Computed values

| Compound | Space group | Functional | Result |
|---|---|---|---|
| Cs2LiLaI6 | I4/m | r2SCAN+rVV10 | pressure coefficient of the mean refractive index 45.87 10⁻³ per GPa; maximum stress-optic coefficient 13.85 per TPa; maximum acousto-optic figure of merit M_2 for longitudinal waves 57.94 10⁻¹⁵ s³/kg; max. Brillouin FOM (n⁷p²/ρv) 511 10⁻⁹ m² s/kg |
| NaInSe2 | I-42d | r2SCAN+rVV10 | pressure coefficient of the mean refractive index 38.33 10⁻³ per GPa; maximum acousto-optic figure of merit M_2 for longitudinal waves 40.01 10⁻¹⁵ s³/kg; max. Brillouin FOM (n⁷p²/ρv) 437.2 10⁻⁹ m² s/kg |
| kesterite Na2ZnSnS4 | - | r²SCAN | pressure coefficient of the mean refractive index 19.28 10⁻³ per GPa; maximum stress-optic coefficient 83.54 per TPa; maximum acousto-optic figure of merit M_2 for longitudinal waves 20 10⁻¹⁵ s³/kg |
| K3Cu3N2 | R-3m | r2SCAN+rVV10 | pressure coefficient of the mean refractive index 41.32 10⁻³ per GPa; maximum stress-optic coefficient 68.2 per TPa; maximum acousto-optic figure of merit M_2 for longitudinal waves 149.93 10⁻¹⁵ s³/kg; max. Brillouin FOM (n⁷p²/ρv) 1193.1 10⁻⁹ m² s/kg |